## La2Rh3IrSn4 (space group P-4m2, No. 115)
DFT (r2SCAN) results
permittivity at 633 nm (ε1): 0.94
permittivity at 633 nm (ε2): 15

## ScZrAu2Zn2 (space group P-3m1, No. 164)
DFT (r2SCAN) results
field gradient Vzz (Sc): -2.08 ×10²¹ V/m²
field gradient's asymmetry (Sc): 0.00
quadrupole coupling size (Sc): 11.1 MHz
highest NQR line (Sc): 2.38 MHz
field gradient Vzz (Zr): -1.68 ×10²¹ V/m²
field gradient's asymmetry (Zr): 0.00

## In4RhCu (space group I422, No. 97)
MACE-MPA-0 (machine-learned potential) results
volume: 19.9 Å³ per atom

## Ba2InAlSe5 (space group Cmc21, No. 36), (010) facet, outermost layer In, subsurface Se, from the bulk band edges
hybrid DFT (HSE06) results
surface electron affinity: 4.16 eV

## 6H-carborundum, phosphorus at the carbon position, site 2b at 1/3 2/3 0.71, in the growth that favours it most
r2SCAN with HSE06 band edges results
remark: further charges may be stable
formation energy with Fermi level at valence band top (charge +1): -0.06 eV
formation energy with Fermi level at valence band top (charge 0): 2.77 eV

## Rb4OsO4 (space group I4/m, No. 87)
DFT (r2SCAN) results
electron effective mass: 27.00 electron masses

## ErRhP (space group I41md), (101) surface
DFT (r2SCAN) results
surface energy: 1.57 J/m²

## LuCu2O4 (space group C2/c)
DFT (r2SCAN) results
theoretical band gap: 0.38 eV